Simulation summary

| crystal | space group | observed | method | result |
|---|---|---|---|---|
| MnAl2Ge | Cmcm | - | r²SCAN | proportion of the positive part of the thermal expansion coefficient α at room temperature cancelled by phonons with Grüneisen parameter γ < 0, from the r2SCAN functional 0.00 %; fully quasi-harmonic mean linear thermal expansivity at room temperature computed with r2SCAN 19.4 ×10⁻⁶ K⁻¹ |
| orthorhombic ZrBa<sub>2</sub>F<sub>8</sub> | Pnma | - | r²SCAN | proportion of the positive part of the thermal expansion coefficient α at room temperature cancelled by phonons with Grüneisen parameter γ < 0, from the r2SCAN functional 1 % |
| TmB₂C₂ | P4/mbm | - | r²SCAN | proportion of the positive part of the thermal expansion coefficient α at room temperature cancelled by phonons with Grüneisen parameter γ < 0, from the r2SCAN functional 0.00 %; fully quasi-harmonic mean linear thermal expansivity at room temperature computed with r2SCAN 6.7 ×10⁻⁶ K⁻¹ |
| hexagonal tricopper silicide (Cu<sub>3</sub>Si) | P6<sub>3</sub>/mmc | Cu3Si (phase not stated): linear thermal expansion coefficient 14.6 10⁻⁶/K | r²SCAN | proportion of the positive part of the thermal expansion coefficient α at room temperature cancelled by phonons with Grüneisen parameter γ < 0, from the r2SCAN functional 0.00 %; fully quasi-harmonic mean linear thermal expansivity at room temperature computed with r2SCAN 18.8 ×10⁻⁶ K⁻¹ |